Simulation summary

Crystal; Space group; Functional; Isobaric heat capacity C_p at 300 K (PBEsol) [J/(mol K)]
LiMoZn6; Fm-3m; PBEsol, quasi-harmonic to first order, at constant pressure, with the electrons' part, if any; 191.2
K4P3; Cmcm; PBEsol, quasi-harmonic to first order, at constant pressure, with the electrons' part, if any; 170.1
GdTa2BeB5; P63/mmc; PBEsol, quasi-harmonic to first order, at constant pressure; 150.3
BaTaNbO6; P6_3; PBEsol, quasi-harmonic to first order, at constant pressure, with the electrons' part, if any; 173.7